First-principles data

1. orthorhombic Y3Ru in Pnma: r2SCAN meta-GGA energy of formation -0.29 eV/atom